First-principles data

- B3 Ga1 N2 P2, freestanding sheet, +1% uniaxial strain in its plane, at right angles to a shortest lattice vector: GW (G0W0@r2SCAN) calculated minimum direct band gap 3.800 eV
- CdInSbS (R3m), (11-20) surface, 8.8 Å film: r2SCAN+SOC calculated minimum direct band gap 1.452 eV
- Al2 B1 P3 (P3m1, No. 156): MS-B86bl calculated minimum direct band gap 1.669 eV
- Ag2 Au1 Rb1 Se2 (C2/m, No. 12): HSE06 calculated minimum direct band gap 2.847 eV, hole effective mass (harmonic mean over directions) 0.585 m₀
- Hf1 S4 W1(1 0 0) (P21, No. 4), 11.3 Å film: r²SCAN (remark: doubtful: the gap is so narrow that the bands may be crossed or inverted) calculated minimum direct band gap 0.086 eV
- BaBiO2I (I4mm), +6.75% shear strain between [100] and [001]: r²SCAN calculated minimum direct band gap 2.688 eV
- Cl6 Na2 Pb1 Sr1 (R3, No. 146), +3.38% shear strain between [11-20] and [1-100]: mBJ calculated minimum direct band gap 5.627 eV
- silver indium telluride (I-42m, No. 121), +1% biaxial strain in the (110) plane, other dimensions held: GW (G0W0@r2SCAN) calculated minimum direct band gap 1.840 eV; vs expt.: unstrained AgInTe2 (I-42d): smallest direct gap = 1.12 eV (300 K, absorption)
- hafnium germanate (Cmmm, No. 65): DD-PBE0 calculated minimum direct band gap 3.762 eV
- Ga3 O7 V1 (R3m, No. 160): PBEsol+U calculated minimum direct band gap 3.655 eV
- Ba1 Cu1 La1 S3 (Cmcm, No. 63): GGA-PBEsol calculated minimum direct band gap 1.453 eV
- La3 Lu1 O9 Y2 (P3m1, No. 156): GGA-PBEsol calculated minimum direct band gap 3.515 eV
- SnPtS4 (Imma): HSE06 calculated minimum direct band gap 1.995 eV
- C18H10S4 (P-1, No. 2), at 6 GPa: rVV10 calculated minimum direct band gap 0.601 eV
- Ag4SnSiS2Te4 (Cm), +3.6% uniaxial strain along [010], other dimensions held: sX-LDA calculated minimum direct band gap 0.836 eV
- Ca3 I2 Mg1 P1 Sb1 (Pm, No. 6): HSE06 calculated minimum direct band gap 1.421 eV
- C6Cl4O2 (P21/c), +1.5% biaxial strain in the (001) plane: HSE06+D3 calculated minimum direct band gap 2.644 eV
- yttrium fluorosulfide (Pnma, No. 62), -3% biaxial strain in the (001) plane: M08-SO calculated minimum direct band gap 6.834 eV
- magnesium metasilicate (R32, No. 155): HSE06 calculated minimum direct band gap 7.392 eV; vs expt.: MgSiO3 (enstatite, Pbca): band gap = 8.8 eV (300 K, normal-incidence specular reflectance)
- Ge5 Si1 (I-4m2, No. 119), +1.6% biaxial strain in the (001) plane, other dimensions held: HSE06 calculated minimum direct band gap 0.947 eV, total energy per atom referenced to zero strain 4.562 meV atom⁻¹, mean in-plane stress (negative in compression) 2.412 GPa
- antimony trifluoride (Fm-3m, No. 225): HSE06 calculated minimum direct band gap 5.039 eV
- Ag1 Al1 Hg2 Se4 (I-42m, No. 121): evGW@r2SCAN calculated minimum direct band gap 0.964 eV
- Al1 Cu1 Hg2 Se4 (I-4, No. 82), on the lattice of CuHg2AlS4: evGW@r2SCAN calculated minimum direct band gap 0.897 eV
- Co8 P8 Se3 Te5 (P1, No. 1), -3% biaxial strain in the (001) plane, other dimensions held: GW (G0W0@PBEsol) calculated minimum direct band gap 0.910 eV